Simulation summary

Ba3Sn2 (No. 96)
functional: r2SCAN+rVV10
bulk modulus B_0: 29 GPa

Ba2Cu2S3 (C2/m)
functional: r2SCAN+rVV10
bulk modulus B_0: 50 GPa

Zr5Rh (No. 65)
functional: r²SCAN
bulk modulus B_0: 104 GPa

Rb2TlP7 (Cc)
functional: r2SCAN+rVV10
bulk modulus B_0: 14 GPa

Zr5Ti7O24 (Pc)
functional: r²SCAN
bulk modulus B_0: 177 GPa

Ca3Mg2Zn (No. 123)
functional: r²SCAN
bulk modulus B_0: 29 GPa

C6H8Cl2O4Pb2 (No. 14)
functional: r2SCAN+rVV10
bulk modulus B_0: 35 GPa

TaP3 (Imm2)
functional: r²SCAN
bulk modulus B_0: 141 GPa

ordered La2In0.5Al0.5 (No. 12)
functional: r²SCAN
bulk modulus B_0: 37 GPa

chromium dibromide (CrBr2) (No. 12)
functional: r2SCAN+U+rVV10
bulk modulus B_0: 20 GPa

NiCu3 (No. 59)
functional: r²SCAN
bulk modulus B_0: 179 GPa

VNi9Ga2 (No. 123)
functional: r²SCAN
bulk modulus B_0: 216 GPa

Y2Hf2N3F2 (R-3m)
functional: r²SCAN
bulk modulus B_0: 91 GPa

TiVI6 (P-31m)
functional: r²SCAN
bulk modulus B_0: 8 GPa

mercury(II) sulfate (HgSO4) (No. 31)
functional: GGA-PBEsol
bulk modulus B_0: 67 GPa

ordered CuGa0.5Al0.5TeSe (No. 5)
functional: MACE-MPA-0 (machine-learned potential)
bulk modulus B_0: 51 GPa